Calculated properties

r2SCAN run on rock-salt SrO (space group Fm-3m) finished: slope of the CB edge energy vs. temperature at T = 300 K in a fixed cell = -0.06 meV/K, zero-point renormalization of the conduction band minimum at fixed lattice parameters = -124 meV, conduction band edge shift at 300 K (fixed lattice) = -125 meV